Simulation summary

monoclinic HfZrTiPtS8 (space group P2/m); vdW-DF-cx (remark: doubtful: it includes the strain energy of another functional's geometry); E_f: -1.29 eV per atom